{"formula": "CsBr2", "sg": "I4/mmm", "xc": "r²SCAN+rVV10", "mh* (ab plane) [m0]": 8.2, "mh* along c [m0]": 0.37}